First-principles data

Within DFT-r2SCAN, ScY (Pmma) is found to have a unit cell volume of 116.9 Å³ and a number of formula units Z of 2.

IrAgCu2 (Pmm2) was studied in DFT-PBEsol, where its unit cell volume (4 atoms) equals 54.49 Å³ and its volume per atom equals 13.62 Å³.

Within r2SCANh, β-Ga2O3 (C2/m) is found to have a conventional cell volume (Z = 4) of 208.2 Å³.

HfPdHg2 (P4/mmm) was studied in DFT-r2SCAN, where its volume of the conventional unit cell (Z = 1) equals 77.77 Å³ and its volume per atom equals 19.44 Å³.

Within DFT-PBEsol, rhombohedral Al4C3 (R-3m) is found to have a unit cell volume (hexagonal axes) of 241.2 Å³, a number of formula units Z of 3 and a volume per atom of 11.49 Å³.

CdNi2Ta (P4/mmm) was studied in mBEEF, where its cell volume (4 atoms) equals 58.90 Å³.

Within DFT-r2SCAN, AlO4Ru (C2/m) is found to have a unit cell volume (Z = 4) of 233.3 Å³.

Within r2SCAN+rVV10, Cu2KTe2 (Pnnm) is found to have a unit cell volume (Z = 2) of 292.5 Å³.

Within vdW-DF2, BaCu2As2 (P4/mmm) is found to have a unit cell volume (5 atoms) of 119.0 Å³.

Ta5W3N6 (C2/m) was studied in DFT-r2SCAN, where its volume of the conventional unit cell equals 319.7 Å³, its number of formula units Z equals 2 and its volume per atom equals 11.42 Å³.

BeGa2Mo (I4/mmm) was studied in DFT-r2SCAN, where its unit cell volume (Z = 2) equals 105.8 Å³.

Within DFT-r2SCAN, InPdRhSn (F-43m) is found to have a unit cell volume (16 atoms) of 276.0 Å³ and a volume per atom of 17.25 Å³.